[r²SCAN+U] MnF3 (P-1): depth of the other spin channel's band edge below the valence band maximum = 2.60 eV, CBM offset between the two spin channels = 2.76 eV
[DFT (r2SCAN)] SnZnTi (Cmmm): modulus of rigidity = 49.5 GPa, elastic modulus = 128 GPa, ν = 0.29, crystallographic density D_x = 7.30 g/cm³, inverse volume compressibility = 99.4 GPa, universal elastic anisotropy (A_U) = 0.35
[r²SCAN+rVV10] AuSn5As4 (I4/mmm): atomic volume = 23.3 Å3/atom
[DFT (r2SCAN)] AgKH2 (I-42d): V_zz at the H nucleus = 0.62 ×10²¹ V/m², EFG asymmetry parameter η at the H site = 0.34, unsigned quadrupole coupling constant (QCC) of H = 0.043 MHz, highest NQR transition frequency for H = 0.036 MHz